First-principles data

With DFT (r2SCAN), we obtain for Rh3Te2 [Ibam] a ħω_p (intraband, unscreened) of 3.26 eV, a smallest eigenvalue of the unscreened plasma frequency tensor of 3.08 eV, a lowest plasmon energy of 20.96 eV, a fraction of incident sunlight absorbed by an opaque specimen of 43 %, a light transmittance τv of a 10 nm layer of 20 % and a spectral width of the indefinite-permittivity range of 0.00 eV.

Calculations on Rh2Ti4N [Fd-3m] with DFT (r2SCAN) yield a ħω_p (intraband, unscreened) of 1.80 eV, a lowest plasmon energy of 12.65 eV, a fraction of incident sunlight absorbed by an opaque specimen of 44 %, a light transmittance τv of a 10 nm layer of 22 % and an interband ε2 averaged over 800–2500 nm of 42.

Calculations on Rh5CaAs2 [Immm] with DFT (r2SCAN) yield a ħω_p (intraband, unscreened) of 3.67 eV, a smallest eigenvalue of the unscreened plasma frequency tensor of 3.15 eV, a lowest plasmon energy of 15.19 eV, a localized surface plasmon resonance quality factor −ε1/ε2 at 633 nm of 0.22, a fraction of incident sunlight absorbed by an opaque specimen of 39 % and a light transmittance τv of a 10 nm layer of 22 %.

Calculations on Ti5S2 [C2/c] with DFT (r2SCAN) yield a ħω_p (intraband, unscreened) of 2.07 eV, a smallest eigenvalue of the unscreened plasma frequency tensor of 1.58 eV, a lowest plasmon energy of 20.74 eV, a fraction of incident sunlight absorbed by an opaque specimen of 42 %, a light transmittance τv of a 10 nm layer of 21 % and a spectral width of the indefinite-permittivity range of 0.00 eV.

Calculations on NiTiB [Cmcm] with DFT (r2SCAN) yield a ħω_p (intraband, unscreened) of 4.32 eV, a smallest eigenvalue of the unscreened plasma frequency tensor of 1.59 eV, a lowest plasmon energy of 18.59 eV, a fraction of incident sunlight absorbed by an opaque specimen of 44 %, a light transmittance τv of a 10 nm layer of 19 % and a spectral width of the indefinite-permittivity range of 0.40 eV.

With DFT (r2SCAN), we obtain for Pt3YB [P4mm] a ħω_p (intraband, unscreened) of 4.25 eV, a smallest eigenvalue of the unscreened plasma frequency tensor of 4.09 eV, a lowest plasmon energy of 13.42 eV, a localized surface plasmon resonance quality factor −ε1/ε2 at 633 nm of 0.02, a fraction of incident sunlight absorbed by an opaque specimen of 40 % and a light transmittance τv of a 10 nm layer of 15 %.

Calculations on ZnCuPtBa [R3m] with DFT (r2SCAN) yield a ħω_p (intraband, unscreened) of 4.20 eV, a smallest eigenvalue of the unscreened plasma frequency tensor of 2.32 eV, a lowest plasmon energy of 6.48 eV, a localized surface plasmon resonance quality factor −ε1/ε2 at 633 nm of 0.50, a fraction of incident sunlight absorbed by an opaque specimen of 41 % and a light transmittance τv of a 10 nm layer of 41 %.

Calculations on Al3Ta5B [P6_3/mcm] with DFT (r2SCAN) yield a ħω_p (intraband, unscreened) of 2.84 eV, a smallest eigenvalue of the unscreened plasma frequency tensor of 2.53 eV, a lowest plasmon energy of 20.02 eV, a fraction of incident sunlight absorbed by an opaque specimen of 45 %, a light transmittance τv of a 10 nm layer of 18 % and a spectral width of the indefinite-permittivity range of 0.00 eV.

Calculations on Zn6Sr5 [Cmmm] with DFT (r2SCAN) yield a ħω_p (intraband, unscreened) of 3.82 eV, a smallest eigenvalue of the unscreened plasma frequency tensor of 2.50 eV, a lowest plasmon energy of 9.95 eV, a localized surface plasmon resonance quality factor −ε1/ε2 at 633 nm of 1.1, a fraction of incident sunlight absorbed by an opaque specimen of 30 % and a light transmittance τv of a 10 nm layer of 47 %.

Calculations on CdCu2Nd2 [P4/mbm] with DFT (r2SCAN) yield a ħω_p (intraband, unscreened) of 3.76 eV, a smallest eigenvalue of the unscreened plasma frequency tensor of 3.67 eV, a lowest plasmon energy of 11.96 eV, a localized surface plasmon resonance quality factor −ε1/ε2 at 633 nm of 0.30, a fraction of incident sunlight absorbed by an opaque specimen of 39 % and a light transmittance τv of a 10 nm layer of 35 %.

Calculations on CoAl3 [P63/mmc] with DFT (r2SCAN) yield a ħω_p (intraband, unscreened) of 3.72 eV, a smallest eigenvalue of the unscreened plasma frequency tensor of 3.57 eV, a lowest plasmon energy of 18.00 eV, a fraction of incident sunlight absorbed by an opaque specimen of 53 %, a light transmittance τv of a 10 nm layer of 20 % and a spectral width of the indefinite-permittivity range of 0.00 eV.

With DFT (r2SCAN), we obtain for Cu2NiSr [R-3m] a ħω_p (intraband, unscreened) of 4.83 eV, a smallest eigenvalue of the unscreened plasma frequency tensor of 3.03 eV, a lowest plasmon energy of 6.77 eV, a localized surface plasmon resonance quality factor −ε1/ε2 at 633 nm of 0.29, a fraction of incident sunlight absorbed by an opaque specimen of 42 % and a light transmittance τv of a 10 nm layer of 34 %.

With DFT (r2SCAN), we obtain for TiTa5Mo6 [Immm] a ħω_p (intraband, unscreened) of 7.04 eV, a smallest eigenvalue of the unscreened plasma frequency tensor of 6.74 eV, a lowest plasmon energy of 11.22 eV, a localized surface plasmon resonance quality factor −ε1/ε2 at 633 nm of 0.14, a fraction of incident sunlight absorbed by an opaque specimen of 33 % and a light transmittance τv of a 10 nm layer of 26 %.

Calculations on GaAu4Ca5 [P4/mmm] with DFT (r2SCAN) yield a ħω_p (intraband, unscreened) of 6.00 eV, a smallest eigenvalue of the unscreened plasma frequency tensor of 5.17 eV, a lowest plasmon energy of 10.91 eV, a localized surface plasmon resonance quality factor −ε1/ε2 at 633 nm of 1.5, a fraction of incident sunlight absorbed by an opaque specimen of 28 % and a light transmittance τv of a 10 nm layer of 57 %.

With DFT (r2SCAN), we obtain for ZnPtPdHf [I-4m2] a ħω_p (intraband, unscreened) of 2.32 eV, a smallest eigenvalue of the unscreened plasma frequency tensor of 1.33 eV, a lowest plasmon energy of 13.44 eV, a fraction of incident sunlight absorbed by an opaque specimen of 45 %, a light transmittance τv of a 10 nm layer of 21 % and a spectral width of the indefinite-permittivity range of 0.00 eV.

Calculations on AlCuPt3 [Cmcm] with DFT (r2SCAN) yield a ħω_p (intraband, unscreened) of 5.97 eV, a smallest eigenvalue of the unscreened plasma frequency tensor of 5.44 eV, a lowest plasmon energy of 17.14 eV, a localized surface plasmon resonance quality factor −ε1/ε2 at 633 nm of 0.49, a fraction of incident sunlight absorbed by an opaque specimen of 33 % and a light transmittance τv of a 10 nm layer of 27 %.